Calculated properties

AgSn2Sb in R-3m, (11-20) surface, 8.4 Å film by r2SCAN meta-GGA → surface formation energy 0.44 J/m2
HfCoAs in Pnma by HSE06 with spin–orbit coupling → intrinsic Seebeck coefficient at 300 K -39 uV/K, intrinsic Seebeck coefficient at 600 K -47 uV/K, intrinsic Seebeck coefficient at 900 K -49 uV/K
TiIrPtZn in I-4m2 by PBEsol with spin–orbit coupling → Drude plasma frequency in the a direction 2.9 eV, c-axis plasma frequency 7.7 eV
Ba5Ga6O14 in Cmc2_1, native oxygen interstitial by r2SCAN meta-GGA → relaxation volume Ω_rel of an interstitial oxygen atom -2.3 Å^3, Δμ_tot of the cell upon incorporation of a single O atom 0.00 μ_B
Cu3AgTiTe4 in I222, -1.6% biaxial strain in the (001) plane by DFT (PBEsol) → average electron effective mass 0.79 m0
C8H9F8N4NiP in P4/nmm by HSE06 hybrid DFT → calculated bandgap energy 3.66 eV
Ce5Hf2O12 in C2/m by r2SCAN+U → minimum Hf–O interatomic distance 2.05 Å, minimum Ce–O interatomic distance 2.38 Å
Ag9Li in P4/mmm, on the lattice of Ag9Cu by PET-OMat-S (machine-learned potential) → softest optical mode frequency at q = 0 (negative if unstable) 30.74 1/cm
Y6Ag5Bi in Immm by r2SCAN meta-GGA → mean Bader charge on yttrium atoms 1.58 e, mean Bader charge on silver atoms -1.57 e, mean Bader charge on bismuth atoms -1.66 e
MoCu2 in P6/mmm by BEEF-vdW → average volume per atom 13.4 Å³ per atom
Y2ZrN in Immm by r2SCAN meta-GGA → net magnetic moment μ 0.00 μB per atom
C20H22N2O10 in P-1 by r2SCAN+rVV10 → 44 component of the elastic stiffness tensor in Voigt notation 8.7 GPa, 55 component of the elastic stiffness tensor in Voigt notation 9.0 GPa, 66 component of the elastic stiffness tensor in Voigt notation 19.7 GPa, 14 component of the elastic stiffness tensor in Voigt notation -0.1 GPa, 15 component of the elastic stiffness tensor in Voigt notation 1.6 GPa, 16 component of the elastic stiffness tensor in Voigt notation -14.9 GPa